DFT results

HfPdTe4 in P-3m1, P substituting for Te (next to 3 Pd), 1 in 16; r²SCAN+rVV10; density of states N(E) averaged over approximately EF ± 0.4 eV: 0.306 states/eV per atom
NaBH4 (sodium tetrahydroborate) in P42/nmc, tetragonal; r2SCAN meta-GGA; optical permittivity ε_opt: 2.47; ionic dielectric constant: 4.26; refractive index (RI): 1.57; refractive index anisotropy (Δn): 0.018; reflectance in the transparent region below the gap: 0.049; electronic dipole polarizability: 4.20 Å³ per formula unit [measured: NaBH4 (cubic, Fm-3m): refractive index = 1.542 (at 589 nm)]
VCo in Pm-3m, cubic; r2SCAN meta-GGA; V 3d partial density of states at the Fermi level per eV per V atom: 0.60; Co 3d partial density of states at the Fermi level per eV per Co atom: 0.12
CrWO4 in Cmmm, orthorhombic; r2SCAN meta-GGA; ΔHf: -2.31 eV atom⁻¹
Hf3GeB in Cmcm, orthorhombic; r2SCAN meta-GGA; resistivity × MFP, worst axis: 28.9 ×10⁻¹⁶ Ω m²
La5PAs4 in Immm, (100) surface, 6.5 Å film; HSE03+SOC; theoretical energy band gap: 0.00 eV
Ag3As in Pm-3m; GGA-PBEsol (remark: without LO-TO splitting); maximum zone-center phonon frequency (no LO-TO splitting): 274 1/cm
Pt3HgIn2 in P4/mmm, tetragonal; WC; density of states N(E) averaged over approximately EF ± 0.2 eV: 0.453 states/eV per atom
V2Si2O7 in P-1, triclinic; r²SCAN+U; total magnetic moment per atom: 0.00 Bohr magnetons per atom
Y6GeS5 in C2/m, monoclinic; r2SCAN meta-GGA; modulus of rigidity: 56.1 GPa; Young's modulus: 140 GPa; Poisson's ratio ν: 0.24; density: 4.84 g/cm3; bulk modulus −V(∂P/∂V): 91.2 GPa; AU: 1.0
CuZn2AlTe4 in Aem2, orthorhombic; GGA-PBEsol; conduction-band effective mass: 0.10 m_e
CoNi3Cu8 in P-3m1; OFR2 (remark: doubtful: it includes the strain energy of another functional's geometry); mixing energy relative to NiCu2 and CoCu2 in the P-3m1 structure: 10.06 meV/atom
Heusler Ru2MnGa; r2SCAN meta-GGA (remark: not the ground state); softest optical mode frequency at q = 0 (negative if unstable): 210.7 1/cm
SrCaNi2Zn in Imm2, orthorhombic; MS-PBEl; volume: 21.0 Å³ per atom
CoGaSn in F-43m, cubic; r2SCAN meta-GGA; imaginary part of the dielectric constant due to interband transitions at 3 eV: 18; imaginary part of the dielectric constant due to interband transitions at 5 eV: 12
Te2O2SeS in Pm; rev-vdW-DF2 (remark: doubtful: it relaxed to a cell whose proportions differ from the given one's by over 8%); K0: 32 GPa
MgFePt6 in P4/mmm, tetragonal; r2SCAN meta-GGA; max. atomic moment: 3.56 μB; μ_0M_s: 0.46 T; absolute spin polarisation at the Fermi level: 17 %; energy by which FM order is favored over the best competing order: 29.3 meV per magnetic atom
Mo4S3SeTe4 in P3m1, +3% biaxial strain in the (0001) plane; r²SCAN+rVV10; volume: 22.9 Å³ per atom
Cs2Li2OIBr in I4mm, tetragonal; HSE06 hybrid DFT; volume: 29.7 Å³ per atom
CsTa3O6(SeO3)2 in P-3m1, trigonal; BEEF-vdW; ΔHf: -2.15 eV atom⁻¹
Mn2MoO6 in P-31m, trigonal; r²SCAN+U; total magnetic moment per atom: 0.00 Bohr magnetons per atom
Rb3Tl2Cl3F2 in I4/mmm, tetragonal; r²SCAN+rVV10; E_above_hull: 82 meV/atom; E_coh per atom: 3.33 eV atom⁻¹; density: 4.04 g/cm3; DFT+SOC formation energy: -2.007 eV atom⁻¹
Y2BiO2 (101) contact to K2PdCl4 (100); r²SCAN+rVV10 with HSE06 band edges (remark: this method failed a lab check: a barrier's change between two metals on one substrate); n-type barrier height: 0.83 eV; p-type barrier height: 2.22 eV
YCuSn2 in P4/nmm, tetragonal; r2SCAN meta-GGA; theoretical energy band gap: 0.00 eV